formula, system, theory, E_sol(Hf_Ta) [eV], solution energy of Hf on the Ta site at saturation [eV], ΔV per Hf-for-Ta substitution [Å3]
θ-TaN, Hf in dilute solid solution, PBEsol, -1.88, 0.88, 2.0